First-principles data

orthorhombic F3Mn2O (#62)
functional: r²SCAN+U shifted to the HSE06 gap
refractive index in the long-wavelength limit: 1.75
electronic part of the relative permittivity (ε_el): 3.05
n at 589 nm: 1.84
long-wavelength birefringence: 0.313
birefringence at 589 nm: 0.434
Abbe coefficient: 6.6

triclinic MnNbSe4Ti (#1)
functional: r2SCAN
Mn 3d partial density of states at the Fermi level per eV per Mn atom: 0.041
Ti 3d partial density of states at the Fermi level per eV per Ti atom: 0.35
Nb 4d partial density of states at the Fermi level per eV per Nb atom: 0.36
Se 4p partial density of states at the Fermi level per eV per Se atom: 0.036